Simulation summary

DFT (r2SCAN) predicts that La2PtZn (P21/m, #11) has a nearest neighbours (Pt–Zn) of 2.85 Å and a nearest neighbours (La–Pt) of 3.07 Å.
hybrid DFT (HSE06) predicts that Si4GeSn3 (Cmm2) has a bulk modulus of 69 GPa.
r²SCAN+rVV10 gives Na3CuCl6 (R-3m) a hole mass (in the ab plane) of 1.2 m_e and a hole mass (along c) of 1.0 m_e.
DFT (r2SCAN) predicts that Y2AgC (P21/m, #11) has a volume of 21 Å³/atom.
DFT (r2SCAN) predicts that Nb2W2Mo3 (C2/m, #12) has an absorption of a small sphere in water (400 to 700 nm) of 11 μm²/μm³ and an absorption of a small sphere in water (700 to 1350 nm) of 4.0 μm²/μm³.
HSEsol predicts that TaRu5Si4 (P4/mmm, #123) has a density of states within about 0.2 eV of the Fermi level of 0.285 states/eV per atom.
r²SCAN+rVV10 gives Tl2Sn2S5 (C2/c, #15) an elastic constant (C44) of 12.4 GPa, an elastic constant (C55) of 19.6 GPa, an elastic constant (C66) of 23.3 GPa, an elastic constant (C15) of -0.7 GPa, an elastic constant (C25) of 1.3 GPa and an elastic constant (C35) of -0.9 GPa.
r²SCAN+rVV10 predicts that platinum(II) sulfate (Cc, #9) has a theoretical band gap of 2.1 eV.
r²SCAN+rVV10 gives BaAg2SnSb2 (P-3m1, #164) a field gradient Vzz (Sn) of -3.04 ×10²¹ V/m², a field gradient's asymmetry (Sn) of 0.00, a field gradient Vzz (Sb) of -6.37 ×10²¹ V/m², a field gradient's asymmetry (Sb) of 0.00, a quadrupole coupling size (Sb) of 83.7 MHz and a highest NQR line (Sb) of 25.1 MHz.
r²SCAN+rVV10 gives La5AsS4 (I4/mmm, #139) a shear modulus of 44.4 GPa, a Young's modulus of 113 GPa, a Poisson ratio of 0.27, a density of 5.71 g/cm³, a hydrostatic bulk modulus of 83.6 GPa and a universal anisotropy index of 1.9.
DFT (r2SCAN) gives the Ag3Sb/6H-SiC (0001) interface an interface energy of 1.79 J/m².
DFT (r2SCAN) gives BaPd5Sb2 (Immm, #71) a magnetic moment of 0.0 μB/atom.